| Compound | Symmetry | Case | Theory | Remark | Result |
|---|---|---|---|---|---|
| Ba₂AlO₃Br | P4/nmm | - | DFT (r2SCAN) | - | theoretical smallest direct gap 4.104 eV |
| fibrous red phosphorus (P) | - | substitutional Ge atom, Wyckoff position 2i (0.29, 0.37, 0.33) | r2SCAN+rVV10 with HSE06 band edges | - | unpaired electrons (charge +1) 0.00; unpaired electrons (charge 0) 1; unpaired electrons (charge -1) 0.00 |
| La8IrZn2 | C2/m | - | DFT (r2SCAN) | - | interband ε2 (3 eV) 11; interband ε2 (5 eV) 5.3 |
| KGaSiS₄ | I4̄ | - | r2SCAN+D3(BJ) | - | hole mass (harmonic mean over directions) 1.715 m_e |
| RhNb₃(PO₄)₆ | R3 | p-type conduction | r2SCAN with spin–orbit coupling | The undoped crystal's own electrons and holes change the coefficient by 10 μV/K or more up to 10¹⁸ per cm³ at 900 K, and the second set's often at heavier doping and lower temperature too. Those values hang on the gap, and on giving electrons and holes the same relaxation time. r2SCAN usually makes a gap too narrow. HSE06 gives these bands a gap of 3.23 eV; The holes are so heavy that they may hop rather than move in bands, which the calculation assumes | Seebeck coefficient at 600 K (doping 1e+18 per cm³) 753 μV/K; Seebeck coefficient at 600 K (doping 1e+19 per cm³) 554 μV/K; Seebeck coefficient at 600 K (doping 1e+20 per cm³) 355 μV/K |
| BaZnBiF | P4/nmm | - | r2SCAN+rVV10 | - | energy of formation -1.92 eV/atom |
| Ba₃Fe₂RhO₉ | P6₃mc | - | r2SCAN+U | - | other spins edge below the valence band top 0.37 eV; other spins edge above the conduction band bottom 2.32 eV |
| V₉Re₄ | R3̄m | - | PET-OMat-S (machine-learned potential) | - | lowest optical phonon at the zone centre (negative if imaginary) 58.25 cm⁻¹ |
| C₂H₁₀Cr₂N₂O₇ | C2/c | - | r2SCAN+U+rVV10 | - | gap slope with pressure -31.5 meV/GPa; theoretical gap slope with log volume 0.88 eV; theoretical least direct gap slope with log volume 0.59 eV; hydrostatic bulk modulus 28.0 GPa |
| TiTa₂Nb₂ | C2/m | - | DFT (r2SCAN) | - | elastic constant (C46) -3.2 GPa |
| La₂Ir₄Ge₃Sb | P4̄m2 | - | DFT (r2SCAN) | - | volume 19.4 Å³/atom |
| InSnSe₃ | P1̄ | p-type conduction | HSE06 with spin–orbit coupling | - | highest power factor over relaxation time (300 K) 0.16 ×10¹⁰ W/(m K² s); highest power factor over relaxation time (600 K) 0.50 ×10¹⁰ W/(m K² s); highest power factor over relaxation time (900 K) 0.74 ×10¹⁰ W/(m K² s) |